{"formula": "PdPt2B", "sg": "Cmcm", "xc": "DFT (r2SCAN)", "calculated band gap with SOC [eV]": 0.00}
{"formula": "Ru2SnSi", "sg": "P4/mmm", "xc": "DFT (r2SCAN)", "calculated band gap with SOC [eV]": 0.00}
{"formula": "Ti2NiPt2CuAl2", "sg": "P-4m2", "xc": "DFT (r2SCAN)", "calculated band gap with SOC [eV]": 0.00}
{"formula": "Ba2IrNSe", "sg": "P4/mmm", "xc": "hybrid DFT (HSE06)", "calculated band gap with SOC [eV]": 0.00}
{"formula": "Ta7Nb5", "sg": "Immm", "xc": "DFT (r2SCAN)", "calculated band gap with SOC [eV]": 0.00}
{"formula": "Nb2WPd", "sg": "Cmmm", "xc": "DFT (r2SCAN)", "calculated band gap with SOC [eV]": 0.00}
{"formula": "Sc4GaTe3", "sg": "P2/c", "xc": "DFT (r2SCAN)", "calculated band gap with SOC [eV]": 0.00}
{"formula": "hcp thallium", "experimental value": "band gap 0 eV (a metal, no gap)", "xc": "DFT (r2SCAN)", "calculated band gap with SOC [eV]": 0.00}
{"formula": "Hf2IrPt", "sg": "Cmcm", "xc": "DFT (r2SCAN)", "calculated band gap with SOC [eV]": 0.00}
{"formula": "BaAg6Sn6", "sg": "Immm", "xc": "DFT (r2SCAN)", "calculated band gap with SOC [eV]": 0.00}
{"formula": "PbV6O11", "sg": "C2/m", "xc": "r2SCAN+U", "calculated band gap with SOC [eV]": 0.00}
{"formula": "LaSnO", "sg": "P4/nmm", "xc": "hybrid DFT (HSE06)", "calculated band gap with SOC [eV]": 0.00}